CaIrO4 (P21); DFT-r2SCAN; isochoric heat capacity CV at T = 50 K 16.2 J/(mol K); isochoric heat capacity CV at T = 100 K 46.8 J/(mol K); isochoric heat capacity CV at T = 200 K 91.2 J/(mol K); isochoric heat capacity CV at T = 298 K 114.6 J/(mol K); isochoric heat capacity CV at T = 600 K 138.6 J/(mol K); isochoric heat capacity CV at T = 1000 K 145.2 J/(mol K)
Ag3Sn with 9 of 18 Ag atoms replaced by Ni; DFT-r2SCAN (remark: it fails the test of stability); relative volume of formation -10.5 %; energy of formation ΔEf -0.00204 eV/atom; signed distance to the convex hull of competing phases (negative if stable) 0.17 eV/atom